Zr4CuO2 (Cmcm), (100) surface, ending in Zr4CuO2 over Zr4CuO2; r²SCAN; surface formation energy: 1.86 J m-2